DFT results

Sc5SiO5 [C2/m, monoclinic]; r2SCAN; cell volume V (22 atoms) 315.5 Å³
GeBi2Se2Te2 [I-4m2]; LDA; cell volume V (14 atoms) 399.9 Å³; volume per atom 28.56 Å³